Calculations on tetragonal InAl₂BN₄ (P4̄2m) (under uniaxial strain of -2% in the [001] direction) with GLLB-SC yield an electron effective mass m* of 0.29 mₑ.
Calculations on defect chalcopyrite HgGa2Se4 (I-4) with DFT (LDA) yield an electron effective mass m* of 0.10 mₑ.
With revTPSS, we obtain for tetragonal BaPbMo₂O₈ (I4̄) an electron effective mass m* of 1.29 mₑ.
Calculations on tetragonal AlB₂N₂P (I4̄m2) (biaxial ε_∥ = -1.2%, (001) plane) with DFT (PBEsol) yield an electron effective mass m* of 0.33 mₑ.